Task: estimate the r2SCAN+U result for NiSn3F9 (Cc).
Answer: largest spin moment within a sphere 1.74 μB, mean spin splitting in the top 1 eV of filled states 0.019 eV, mean spin splitting in the bottom 1 eV of empty states 0.018 eV and best other order less best altermagnet -0.4 meV per magnetic atom